r2SCAN meta-GGA gives Ge<sub>3</sub>SiV<sub>4</sub>Zr<sub>4</sub> (Cmcm) a conventional cell volume (48 atoms) of 814.1 Å³.
DFT (PBEsol) gives the Sc-Fe-Ru compound Sc<sub>2</sub>FeRu (P4/mmm) a conventional cell volume of 61.88 Å³ and a number of formula units Z of 1.
r2SCAN meta-GGA predicts that TiRh3Al2 (Immm) has a conventional cell volume (24 atoms) of 330.0 Å³.
r2SCAN meta-GGA gives C49 Si<sub>2</sub>Zr a conventional cell volume (Z = 4) of 201.0 Å³ and a volume per atom of 16.75 Å³.
r2SCAN+rVV10 predicts that O<sub>2</sub>Se (P2<sub>1</sub>2<sub>1</sub>2<sub>1</sub>) has a conventional cell volume (Z = 4) of 173.0 Å³ and a volume per atom of 14.42 Å³.
DFT (PBE) gives AgGaB4C4 (P2/m) a conventional cell volume of 106.0 Å³, a number of atoms in the cell of 10 and a volume per atom of 10.60 Å³.
WC predicts that GeLaN<sub>2</sub>O<sub>2</sub>Y (P3m1) has a conventional cell volume of 116.6 Å³, a number of atoms in the cell of 7 and a volume per atom of 16.66 Å³.
r2SCAN meta-GGA predicts that cobalt nitride (Co<sub>2</sub>N) (Pnnm) has a conventional cell volume of 53.35 Å³, a number of atoms in the cell of 6 and a volume per atom of 8.892 Å³.
r2SCANh gives columbite O<sub>2</sub>Ti a conventional cell volume of 121.4 Å³ and a number of atoms in the cell of 12.
DFT (PBEsol) gives PrAl2Si2 (No. 164) a conventional cell volume of 101.6 Å³, a number of atoms in the cell of 5 and a volume per atom of 20.32 Å³.
TPSS predicts that lanthanum vanadium oxide (LaVO<sub>3</sub>) (Pm-3m) (remark: not the ground state; doubtful) has a conventional cell volume (5 atoms) of 59.60 Å³.
HSE06 hybrid DFT predicts that HMoNa<sub>3</sub>O<sub>5</sub> (Pnma) has a conventional cell volume of 564.4 Å³ and a number of atoms in the cell of 40.
LAK gives TaWGe2Si2 (Cmmm) a conventional cell volume of 179.8 Å³ and a number of formula units Z of 2.
DFT (PBEsol) gives lanthanum palladium silicide (LaPdSi<sub>2</sub>) (Cmcm) a conventional cell volume of 306.2 Å³ and a number of atoms in the cell of 16.
PBE+D3(BJ) predicts that SrMgF4 (P4/mmm) has a conventional cell volume of 81.28 Å³ and a number of atoms in the cell of 6.
DFT (PBEsol) gives Tl2ClBr (R-3m) a conventional cell volume (hexagonal axes) of 398.5 Å³, a number of atoms in the cell of 12 and a volume per atom of 33.21 Å³.